First-principles data

* RbCaPS₄ (#11): HSE06 calculated smallest direct gap 3.85 eV, bandgap calculated with spin–orbit coupling (SOC) 3.77 eV
* Li2YPaSe4 (P2/m): r2SCAN highest spin moment in any atom-centred sphere 1.29 Bohr magnetons
* Tl₂HgGeTe₄ (#121): r2SCAN+rVV10 energy above the convex hull 0.0 meV per atom, E_coh 2.68 eV/atom, density 7.84 g/cc, spin-orbit-corrected formation energy per atom -0.210 eV/atom
* In₆PSb₅ (#21): optPBE-vdW calculated bandgap 0.0 eV